DFT results

compound & space group & theory & result \\
\hline
Hf2PdPt9 & P4/mmm & r²SCAN & interband contribution to ε_2 at 3 eV 17; interband contribution to ε_2 at 5 eV 11 \\
CaNi2GeP & I4mm, No. 107 & r²SCAN & interband contribution to ε_2 at 3 eV 13; interband contribution to ε_2 at 5 eV 6.2 \\
YBCO (Ba2YCu3O7) & - & r²SCAN & interband contribution to ε_2 at 0.5 eV 7.1; interband contribution to ε_2 at 0.75 eV 4.2; interband contribution to ε_2 at 1 eV 8.8; interband contribution to ε_2 at 1.25 eV 7.9; interband contribution to ε_2 at 1.5 eV 5.8; interband contribution to ε_2 at 2 eV 3.4 \\
HfTiAl2 & P4/mmm, No. 123 & r²SCAN & interband contribution to ε_2 at 0.5 eV 39; interband contribution to ε_2 at 0.75 eV 40; interband contribution to ε_2 at 1 eV 23; interband contribution to ε_2 at 1.25 eV 19; interband contribution to ε_2 at 1.5 eV 17; interband contribution to ε_2 at 2 eV 17 \\
SrLaPdGe2 & C2/m, No. 12 & r²SCAN & interband contribution to ε_2 at 0.5 eV 22; interband contribution to ε_2 at 0.75 eV 16; interband contribution to ε_2 at 1 eV 18; interband contribution to ε_2 at 1.25 eV 19; interband contribution to ε_2 at 1.5 eV 19; interband contribution to ε_2 at 2 eV 14 \\
Co3Ir & Cmmm, No. 65 & r²SCAN & interband contribution to ε_2 at 0.5 eV 76; interband contribution to ε_2 at 0.75 eV 48; interband contribution to ε_2 at 1 eV 37; interband contribution to ε_2 at 1.25 eV 33; interband contribution to ε_2 at 1.5 eV 29; interband contribution to ε_2 at 2 eV 25 \\
Zr5FeRh2 & Pbam, No. 55 & r²SCAN & interband contribution to ε_2 at 0.5 eV 90; interband contribution to ε_2 at 0.75 eV 61; interband contribution to ε_2 at 1 eV 39; interband contribution to ε_2 at 1.25 eV 32; interband contribution to ε_2 at 1.5 eV 30; interband contribution to ε_2 at 2 eV 26 \\
Gd2VZnAs2O2 & P-4m2, No. 115 & r²SCAN & interband contribution to ε_2 at 3 eV 6.0; interband contribution to ε_2 at 5 eV 8.7 \\
Y5Ir2Zn & I4/mcm, No. 140 & r²SCAN & interband contribution to ε_2 at 0.5 eV 64; interband contribution to ε_2 at 0.75 eV 56; interband contribution to ε_2 at 1 eV 49; interband contribution to ε_2 at 1.25 eV 34; interband contribution to ε_2 at 1.5 eV 27; interband contribution to ε_2 at 2 eV 18 \\
LaIrSn2 & Cmcm & r²SCAN & interband contribution to ε_2 at 0.5 eV 38; interband contribution to ε_2 at 0.75 eV 29; interband contribution to ε_2 at 1 eV 20; interband contribution to ε_2 at 1.25 eV 18; interband contribution to ε_2 at 1.5 eV 14; interband contribution to ε_2 at 2 eV 16 \\
Cr7Se8 & C2/m, No. 12 & r²SCAN & interband contribution to ε_2 at 3 eV 3.5; interband contribution to ε_2 at 5 eV 8.3 \\
Pd7InSi2 & I4/mmm, No. 139 & r²SCAN & interband contribution to ε_2 at 3 eV 10; interband contribution to ε_2 at 5 eV 5.7 \\